According to revPBE, CsRbAgInCl$_6$ (F$\bar{4}$3m) has a cell volume V of 1279 Å³ and a number of atoms in the cell of 40.